Computed values

| Compound | Symmetry | Functional | Result |
|---|---|---|---|
| yttrium platinum titanium telluride YPtTiTe₅ | P1̄ | r2SCAN+rVV10 | cell volume 1410 Å³; number of atoms in the cell 48 |
| Zr2OsIrSb | P3m1 | r2SCAN | cell volume V 99.50 Å³; number of atoms in the cell 5 |